As measured, LuAlO3 (Pnma) has a density of 8.4 g/cm³ (298 K, Ce-activated). According to DFT (r2SCAN), tetragonal LuAlO<sub>3</sub> (lutetium orthoaluminate) (space group I4/mcm) has a volumetric mass density of 8.47 g/cm³.

At the r²SCAN+U level, monoclinic TaMo<sub>2</sub>O<sub>8</sub> (space group Cm) shows a volumetric mass density of 4.71 g/cm³ and a formation energy ΔE<sub>cp</sub> relative to the most competing phases of 44 meV atom⁻¹.

According to r²SCAN+rVV10, Hf3ZrSe5Te3 (space group P3m1) has a volumetric mass density of 7.130 g/cm³, a nearest-neighbor distance averaged over all atoms of 2.745 Å, a lattice parameter a of 3.826 Å, a unit cell dimension c of 25.80 Å and a mean Zr-site bond distance (CN = 6) of 2.789 Å.

At the DFT (r2SCAN) level, Zn2Ga2O5 (space group C2221) shows a volumetric mass density of 6.08 g/cm³, a formation energy ΔE<sub>cp</sub> relative to the most competing phases of 60 meV atom⁻¹ and a cohesion energy of 4.41 eV/atom.

According to DFT (r2SCAN), Hf3PbC2Bi (space group P2/m) has a volumetric mass density of 11.74 g/cm³, a formation energy ΔE<sub>cp</sub> relative to the most competing phases of 13 meV atom⁻¹, a cohesion energy of 6.39 eV/atom and an electronic density of states at the Fermi level N(E<sub>F</sub>) of 0.18 per eV per atom.

According to DFT (r2SCAN), rhombohedral CrNiSi<sub>2</sub> (space group R3) has a volumetric mass density of 5.95 g/cm³, a formation energy ΔE<sub>cp</sub> relative to the most competing phases of 84 meV atom⁻¹, a cohesion energy of 4.66 eV/atom and an electronic density of states at the Fermi level N(E<sub>F</sub>) of 0.31 per eV per atom.

At the DFT (r2SCAN) level, rhombohedral CdHg<sub>3</sub>BeTe<sub>5</sub> (space group R3m) shows a volumetric mass density of 6.868 g/cm³, a nearest-neighbor distance averaged over all atoms of 2.723 Å, a lattice parameter a of 4.522 Å, a unit cell dimension c of 55.76 Å and a mean Be-site bond distance (CN = 4) of 2.624 Å.

According to r²SCANh, monoclinic Sr<sub>7</sub>Mg<sub>16</sub>MnP<sub>16</sub> (space group Cm) has a volumetric mass density of 2.83 g/cm³ and a formation energy ΔE<sub>cp</sub> relative to the most competing phases of 22 meV atom⁻¹.

According to DFT-PBEsol, monoclinic ordered SrTe<sub>0.4</sub>S<sub>0.4</sub>Se<sub>0.2</sub> (space group C2/m) has a volumetric mass density of 4.503 g/cm³, a nearest-neighbor distance averaged over all atoms of 3.066 Å, a lattice parameter a of 14.73 Å, a cell length b of 4.423 Å, a unit cell dimension c of 10.88 Å and a lattice angle β of the conventional cell of 119.5 °.

Experiment gives HfTiO4 (Pbcn) a density of 7.21 g/cm³. At the DFT (r2SCAN) level, HfTiO4 (space group C2/c) shows a volumetric mass density of 6.31 g/cm³, a formation energy ΔE<sub>cp</sub> relative to the most competing phases of 31 meV atom⁻¹ and a cohesion energy of 7.27 eV/atom.

According to DFT (r2SCAN), Ti2SiO6 (space group P42/mnm) has a volumetric mass density of 4.27 g/cm³, a formation energy ΔE<sub>cp</sub> relative to the most competing phases of 101 meV atom⁻¹ and a cohesion energy of 6.58 eV/atom.

At the DFT (r2SCAN) level, InAlP2 (space group P-4m2) shows a volumetric mass density of 3.68 g/cm³, a formation energy ΔE<sub>cp</sub> relative to the most competing phases of 14 meV atom⁻¹ and a cohesion energy of 3.74 eV/atom.

At the DFT (r2SCAN) level, Cd4SnS5 (space group R-3m) shows a volumetric mass density of 5.720 g/cm³, a nearest-neighbor distance averaged over all atoms of 2.751 Å, a lattice parameter a of 3.913 Å, a unit cell dimension c of 47.86 Å and a mean Cd-site bond distance (CN = 6) of 2.742 Å.

According to DFT (r2SCAN), tetragonal Cs<sub>3</sub>Zn<sub>2</sub>F<sub>7</sub> (space group I4/mmm) has a volumetric mass density of 5.32 g/cm³, a formation energy ΔE<sub>cp</sub> relative to the most competing phases of 23 meV atom⁻¹ and a cohesion energy of 3.73 eV/atom.

At the DFT (r2SCAN) level, wolframite-type magnesium molybdate shows a volumetric mass density of 4.69 g/cm³ and a cohesion energy of 5.60 eV/atom.

According to r²SCAN+rVV10, melt-quenched amorphous Ti<sub>20.7</sub>Zr<sub>12.7</sub>O<sub>66.7</sub> (remark: a learned potential made the glass) has a specific mass of 4.59 g/cm³.